r2SCAN predicts that SrNi2Ge (P6_3/mmc, no. 194) has a cell volume (8 atoms) of 152.0 Å³ and a volume per atom of 19.00 Å³.
PBEsol gives HfNb3O8 (Pmmm, no. 47) a unit-cell volume of 143.0 Å³ and a number of formula units Z of 1.
HSE06 gives MgZnGaS3Cl (Pm) a unit cell volume (Z = 2) of 309.1 Å³.
r2SCAN+rVV10 gives RbBiHgI6 (P312, no. 149) a unit cell volume of 410.2 Å³ and a number of formula units Z of 1.
r2SCAN predicts that Hf5Fe2Cu (P4/mmm, no. 123) has a unit cell volume (8 atoms) of 139.3 Å³.
SevenNet-0 (machine-learned potential) predicts that Gd2AuSb4 (P-4m2, no. 115) has a unit cell volume of 190.1 Å³, a number of atoms in the cell of 7 and a volume per atom of 27.16 Å³.
r2SCAN predicts that ordered Sc0.5In0.25Al0.25N (Cmmm, no. 65) has a unit cell volume (16 atoms) of 176.0 Å³.
PBE predicts that SnGe7Si4 (Cm, no. 8) has a unit cell volume (Z = 2) of 565.5 Å³.
r2SCAN+rVV10 gives SnSe (Cmc2_1, no. 36) a unit cell volume (8 atoms) of 217.4 Å³.
HSE06 gives SrSiV2O8 (P-3, no. 147) a cell volume (12 atoms) of 160.6 Å³.
SevenNet-0 (machine-learned potential) predicts that In4NAs3 (Amm2) has a conventional cell volume of 418.4 Å³ and a number of formula units Z of 2.
PBEsol predicts that TaTiCo6 (Pmm2) has a unit cell volume (8 atoms) of 92.09 Å³.